B1 aluminum nitride / BLYP / unit-cell volume (Z = 4): 70.18 Å³
Re₂O₅(OH) in Amm2 / r2SCAN / unit-cell volume (18 atoms): 214.4 Å³
Ga3Al2P2Bi3 in R3m / r2SCAN / unit-cell volume (hexagonal axes): 811.2 Å³ / number of formula units Z: 3 / volume per atom: 27.04 Å³
C₈H₉N₃O₃ in P2₁ / r2SCAN+rVV10 / unit-cell volume (Z = 2): 413.1 Å³ / volume per atom: 8.980 Å³
CaPdCd₂ in Cmcm / r2SCAN / unit-cell volume: 355.2 Å³ / number of formula units Z: 4 / volume per atom: 22.20 Å³
NbNi₇ in Fm3̄m / MACE-MPA-0 (machine-learned potential) / unit-cell volume (32 atoms): 376.6 Å³ / volume per atom: 11.77 Å³
Ag₂Te₂S in C2/m / r2SCAN / unit-cell volume (Z = 4): 546.5 Å³
Zn₂Ti₃O₈ in P4₃32 / r2SCANh / unit-cell volume (52 atoms): 584.0 Å³ / volume per atom: 11.23 Å³
RaBr₂ (radium bromide) in P4₂/mnm / r2SCAN+rVV10 / unit-cell volume (6 atoms): 292.8 Å³
LaYV₂O₈ in I4̄ / SOGGA / unit-cell volume (24 atoms): 295.7 Å³
MoWRu₆Ge₈ in R3 / r2SCAN / unit-cell volume (hexagonal axes, 48 atoms): 700.4 Å³
TaMoCN in P3m1 / r2SCAN / unit-cell volume (Z = 1): 42.73 Å³
Ba5Mg4Ag4 in I4/m / r2SCAN / unit-cell volume (Z = 2): 849.4 Å³
CuIn₃P₂S₂ in P4̄m2 / r2SCAN / unit-cell volume (Z = 1): 187.5 Å³
Ta₂WMo in Fm3̄m / PBEsol / unit-cell volume (16 atoms): 262.8 Å³
V6CrMo3 in Amm2 / r2SCAN / unit-cell volume: 273.3 Å³ / number of atoms in the cell: 20